Q: What does DFT (r2SCAN) give for Ba2VN3 (Cmce) (at 600 K)?
A: The heat-carrier mean free path (median) is 3.3 nm, the median group speed of heat-conducting phonon modes is 2.4 km s⁻¹ and the median relaxation time of heat-carrying phonons is 1.9 ps.

Task: estimate the r2SCAN+rVV10 result for Ge2TeSe (Pmc21) (at 300 K).
Answer: heat-carrier mean free path (median) 6.3 nm, median group speed of heat-conducting phonon modes 1.6 km s⁻¹ and median relaxation time of heat-carrying phonons 3.6 ps

Q: What does r2SCAN+rVV10 give for Y2GeSe4 (Fd-3m) (at 300 K)?
A: The heat-carrier mean free path (median) is 15 nm, the median group speed of heat-conducting phonon modes is 1.6 km s⁻¹ and the median relaxation time of heat-carrying phonons is 7.3 ps.

Task: estimate the DFT (r2SCAN) result for TiRuRhGa (F-43m) (at a temperature of 300 K).
Answer: heat-carrier mean free path (median) 32 nm, median group speed of heat-conducting phonon modes 2.7 km s⁻¹ and median relaxation time of heat-carrying phonons 13 ps

Task: estimate the r2SCAN+U result for Ni2NbBO6 (Pnma) (at a temperature of 600 K).
Answer: heat-carrier mean free path (median) 31 nm, median group speed of heat-conducting phonon modes 3.7 km s⁻¹ and median relaxation time of heat-carrying phonons 6.4 ps

Task: estimate the DFT (r2SCAN) result for chalcopyrite magnesium germanium arsenide (at a temperature of 300 K).
Answer: heat-carrier mean free path (median) 170 nm, median group speed of heat-conducting phonon modes 2.5 km s⁻¹ and median relaxation time of heat-carrying phonons 65 ps

Q: What does DFT (r2SCAN) give for ZnGeAsP (I212121) (at a temperature of 300 K)?
A: The heat-carrier mean free path (median) is 290 nm, the median group speed of heat-conducting phonon modes is 2.8 km s⁻¹ and the median relaxation time of heat-carrying phonons is 82 ps.

Q: What does DFT (r2SCAN) give for ZrNF (zirconium nitride fluoride) (P21/c) (at a temperature of 600 K)?
A: The heat-carrier mean free path (median) is 2.7 nm, the median group speed of heat-conducting phonon modes is 3.7 km s⁻¹ and the median relaxation time of heat-carrying phonons is 1.0 ps.

Q: What does DFT (r2SCAN) give for Al (aluminum) (Fm-3m) (at a temperature of 300 K)?
A: The heat-carrier mean free path (median) is 13 nm, the median group speed of heat-conducting phonon modes is 3.5 km s⁻¹ and the median relaxation time of heat-carrying phonons is 3.0 ps.

Task: estimate the DFT (r2SCAN) result for Pd2ZrO6 (P-31m) (at a temperature of 300 K).
Answer: heat-carrier mean free path (median) 70 nm, median group speed of heat-conducting phonon modes 3.4 km s⁻¹ and median relaxation time of heat-carrying phonons 17 ps

Q: What does DFT (r2SCAN) give for Ca5Al2Si2N8 (Pbcn) (at a temperature of 300 K)?
A: The heat-carrier mean free path (median) is 35 nm, the median group speed of heat-conducting phonon modes is 4.5 km s⁻¹ and the median relaxation time of heat-carrying phonons is 7.3 ps.

Task: estimate the r2SCAN+rVV10 result for Cd2SnSiAs4 (I-42m) (at 600 K).
Answer: heat-carrier mean free path (median) 38 nm, median group speed of heat-conducting phonon modes 1.9 km s⁻¹ and median relaxation time of heat-carrying phonons 18 ps